Calculated properties

When Cu(111) on lithiophosphate-type Li3PO4(110) is calculated with r2SCAN+rVV10 (remark: this method failed a lab check: a work of adhesion's change between two substrates), the work of separation is 0.48 J m⁻², the work of adhesion (lesser of the work of separation and twice the metal surface energy) is 0.48 J m⁻² and the contact angle θ is 138 deg.

When Mo2C(101) on top of ZrB2(10-11) is calculated with r2SCAN+rVV10, the work of separation is 4.20 J m⁻², the shortest nearest-neighbor distance across the interface is 1.61 Å and the contact potential difference Φ(Mo2C) − Φ(ZrB2) is 0.21 eV.

We ran r2SCAN+rVV10 on P-4m2 CdZnTe2(100) [zincblende (110)] on R-3 CaPdF6(01-12) and found that its work of separation is 0.65 J m⁻², its shortest nearest-neighbor distance across the interface is 1.98 Å and its dipole potential step across the interface is -1.38 eV.

We ran r2SCAN+rVV10 on I-42d CuInS2(103) on I-42d AgAlS2(103) and found that its work of separation is 1.71 J m⁻², its distance between the closest film and substrate atoms is 2.27 Å and its potential energy step across the interfacial dipole layer is -0.75 eV.

When Cs2TeCl6(110) on top of CuGaS2(110) is calculated with r2SCAN+rVV10, the work of separation is 0.302 J m⁻², the shortest nearest-neighbor distance across the interface is 2.41 Å and the dipole potential step across the interface is -1.06 eV.

When bilayer CrSe2 is calculated with r2SCAN+rVV10 (remark: this method failed a lab check: work of separation), the work of separation is 0.438 J m⁻².

We ran r2SCAN+rVV10 on RbLaSe2(10-11) on top of CuInSe2(110) and found that its work of separation is 0.464 J m⁻², its shortest nearest-neighbor distance across the interface is 2.47 Å and its dipole potential step across the interface is -1.40 eV.

We ran r2SCAN+rVV10 on C2/m TaAs2(100) on Fm-3m Co2FeGa(111) and found that its work of separation is 3.60 J m⁻², its shortest nearest-neighbor distance across the interface is 2.17 Å and its contact potential difference Φ(TaAs2) − Φ(Co2FeGa) is 0.803 eV.

We ran r2SCAN+rVV10 on Fm-3m Au(100) on P4/nmm SnO(001) (remark: this method failed a lab check: work of separation) and found that its work of separation is 1.17 J m⁻².

When BaGeO3(001) on top of PbS(100) is calculated with r2SCAN+rVV10, the work of separation is 0.47 J m⁻², the shortest nearest-neighbor distance across the interface is 2.52 Å and the dipole potential step across the interface is -1.11 eV.

When P63/mmc Ru(0001) on I4/mmm WSi2(001) is calculated with r2SCAN+rVV10, the work of separation is 4.89 J m⁻², the shortest nearest-neighbor distance across the interface is 2.30 Å and the contact potential difference Φ(Ru) − Φ(WSi2) is 0.55 eV.

We ran r2SCAN+rVV10 on CrB(010) on top of TiSi2(111) (Fddd) and found that its work of separation is 3.96 J m⁻², its shortest nearest-neighbor distance across the interface is 2.04 Å and its contact potential difference Φ(CrB) − Φ(TiSi2) is -0.312 eV.

We ran r2SCAN+rVV10 on Gd2BiO2(101) on top of orthorhombic BiVO4(010) (remark: this method failed a lab check: work of separation) and found that its work of separation is 1.10 J m⁻².

When MgSiN2(010) on top of LaGaO3(110) is calculated with r2SCAN+rVV10, the work of separation is 2.05 J m⁻², the shortest nearest-neighbor distance across the interface is 1.69 Å and the dipole potential step across the interface is 1.23 eV.

When Au(100) on top of MgTe2O5(010) is calculated with r2SCAN+rVV10 (remark: this method failed a lab check: work of separation), the work of separation is 0.619 J m⁻².

We ran r2SCAN+rVV10 on hexagonal BN(0001) on top of MgB4(100) and found that its work of separation is 0.388 J m⁻², its shortest nearest-neighbor distance across the interface is 2.66 Å and its dipole potential step across the interface is -0.925 eV.

We ran r2SCAN+rVV10 on Zr(10-10) on top of CdP2(010), coincidence cell 2 (remark: this method failed a lab check: work of separation) and found that its work of separation is 3.44 J m⁻².

When hexagonal Co(0001) on top of NbGe2(0001) is calculated with r2SCAN+rVV10, the work of separation is 4.00 J m⁻², the shortest nearest-neighbor distance across the interface is 2.43 Å and the contact potential difference Φ(Co) − Φ(NbGe2) is 0.75 eV.

When Au(001) on matlockite-type BiOCl(001) is calculated with r2SCAN+rVV10 (remark: this method failed a lab check: a work of adhesion's change between two substrates), the work of separation is 0.430 J m⁻², the work of adhesion (lesser of the work of separation and twice the metal surface energy) is 0.428 J m⁻² and the contact angle θ is 134 deg.

When Fd-3m MgAl2O4(111) on Cm ScAl3N4(010) [wurtzite (11-20)] is calculated with r2SCAN+rVV10, the work of separation is 2.53 J m⁻², the shortest nearest-neighbor distance across the interface is 1.76 Å and the dipole potential step across the interface is -1.59 eV.

When monoclinic HfO2(11-1) on top of AgInO2(01-12) is calculated with r2SCAN+rVV10, the work of separation is 1.55 J m⁻², the shortest nearest-neighbor distance across the interface is 2.16 Å and the dipole potential step across the interface is 0.602 eV.

When BaGeF6(11-20) on top of BaSnF6(11-20) is calculated with r2SCAN+rVV10, the work of separation is 0.820 J m⁻², the shortest nearest-neighbor distance across the interface is 2.69 Å and the dipole potential step across the interface is 0.0740 eV.

When ScPtSb(110) on top of As2Se3(010) is calculated with r2SCAN+rVV10, the work of separation is 0.97 J m⁻², the shortest nearest-neighbor distance across the interface is 2.57 Å and the dipole potential step across the interface is -0.42 eV.

We ran r2SCAN+rVV10 on P6/mmm YSi2(10-10) on F-43m GaAs(110), fit 4 (remark: this method failed a lab check: work of separation) and found that its work of separation is 0.813 J m⁻².